Simulation summary

[r²SCAN with the coupling to phonons] rhombohedral Sc4O3N (R-3m): electronic specific heat coefficient γ calculated with r2SCAN = 10.40 mJ/(mol K²)
[r²SCAN with the coupling to phonons] orthorhombic ScPt2Ge (scandium platinum germanide) (Cmcm): electronic specific heat coefficient γ calculated with r2SCAN = 3.60 mJ/(mol K²)
[r²SCAN with the coupling to phonons] monoclinic Sc6O5 (scandium oxide) (C2/m): electronic specific heat coefficient γ calculated with r2SCAN = 20.55 mJ/(mol K²)
[r²SCAN with the coupling to phonons] rhombohedral Ti3VMoC5 (titanium vanadium molybdenum carbide) (R3m): electronic specific heat coefficient γ calculated with r2SCAN = 11.90 mJ/(mol K²)